Calculated properties

formula	space group	system	theory	remark	result
Zr₃MnO	Pm3̄m	under uniaxial strain of -3% in the [110] direction, other dimensions fixed	GGA-PBEsol	-	lowest zone-centre optic mode frequency (negative when imaginary) 132.0 1/cm
ScAlN₂	C2/m	uniaxial [100] strain of +2%	DFT-LDA	-	computed smallest direct gap 1.457 eV
ZrTeS₄	P2/m	free-standing 2D crystal, thickness of 2 layers	rVV10	-	energy of cleavage 0.37 J/m^2
Na₃Pr₂HoSe₆	C2/m	-	r²SCAN+rVV10	-	me* 0.50 m_0
Sr3InRhO6	R-3c	La on Sr's site	r²SCAN with HSE06 band edges	further charges may be stable	no-phonon line energy for hole trapping by the defect in charge state 0 2.43 eV; lattice relaxation energy for hole capture by the 0 charge state 1.20 eV; mean energy of the phonons coupled to hole capture by a centre of charge 0 54 meV; lower limit on the Huang–Rhys factor for hole capture by a center of charge 0 22.5; classical NMP hole-capture barrier (initial charge state 0) 0.31 eV; PL peak position for radiative hole capture by the 0 charge state 1.22 eV
K₆CuSi₂O₈	P1̄	neutral Vac_Si center, Si-rich growth conditions	r²SCAN	-	E_form 11.95 eV
Pb₂CoTeO₆	P1̄	-	r²SCAN+U	-	computed min. direct gap 2.73 eV; computed SOC-corrected band gap 2.57 eV
CaZnOS	Cmc21	at 300 K	r²SCAN	-	lattice thermal conductivity along the a axis 7.9 W/(m K); κph ∥ b 6.2 W/(m K); lattice part of the thermal conductivity along c 6.3 W/(m K)
SrPd₄Si₂	P4₂/mnm	-	GGA-PBEsol	-	N(E) within ~0.4 eV of EF 0.457 states/eV per atom
Bi₃O₅	C2/m	-	G0W0 from r²SCAN	-	G0W0/r2SCAN relative band narrowing at EF -14 %; occupied band width W_occ (G0W0 starting from r²SCAN) 6.51 eV; G0W0 quasiparticle weight at the Fermi level (r2SCAN starting point) 0.635
LaPdCuGe₂	P4/nmm	-	r²SCAN	-	incompressibility 108 GPa
Ti2Co3Si2	R3m	-	r²SCAN	-	ρ × λ (worst axis) 31.2 ×10⁻¹⁶ Ω m²; spin polarization of the current 100 %
MgHgZn₂S₄	I4̄2m	F_S center, optimal growth conditions for forming the defect	r²SCAN with HSE06 band edges	-	charge-state +1 formation energy (EF at the VB maximum) 0.31 eV; charge-state -1 formation energy (EF at the VB maximum) 4.13 eV
Ba₄Ta₆O₁₉	I23	-	r²SCAN	-	cell volume per atom 15.3 A^3/atom
InSnAsSe	R3m	-	HSE	-	cell volume per atom 31.6 A^3/atom
ZnMo₂O₄	Fd3̄m	-	r²SCAN+U	-	incompressibility 170 GPa
PdCuZnIn	F4̄3m	-	r²SCAN	-	shortest Cu–Zn bond length 2.70 Å; shortest Pd–In bond length 2.70 Å; shortest Pd–Zn bond length 2.70 Å
SrMnOS	Cmc2₁	-	r²SCAN	-	max. atomic-sphere spin moment ms 3.73 μB; total energy of the lowest non-AM ordering minus that of the lowest AM ordering -47 meV per magnetic atom
SrCuPS4	I-4	-	r²SCAN	-	ordinary index of refraction no (E ⊥ c) 2.345; refractive index nc (E ∥ c) 2.172
FeCo₄Ni	P3m1	-	AM05	-	net spin moment 1.59 μB/atom
CaSb	P6̄2m	neutral Caᵢ center, 36-atom simulation cell, Sb-rich chemical potentials	DFT-LDA	doubtful: it includes the strain energy of another functional's geometry	E_form 0.27 eV
Ca(PF6)F	P-1	-	r²SCAN	without LO-TO splitting	highest Γ-point phonon frequency 916 1/cm
Si2B2O7	Pmn21	-	r²SCAN	-	cell volume per atom 11.2 A^3/atom
chalcopyrite CuGaS2	I-42d	-	DFT-LDA	-	formation energy -0.70 eV per atom